Calculated properties

Tl4Nb2S11 (P-1) | r2SCAN+D4 | volume of the conventional unit cell (34 atoms): 891.1 Å³
CePt2Al3 (P6/mmm) | DFT-PBEsol | unit cell volume (Z = 1): 105.5 Å³
RuAl (P4/mmm) | DFT-PBEsol | unit cell volume: 26.37 Å³ | number of formula units Z: 1 | volume per atom: 13.19 Å³
In2Ga2P2SbAs (Cm) | WC | volume of the unit cell: 416.5 Å³ | number of atoms in the cell: 16 | volume per atom: 26.03 Å³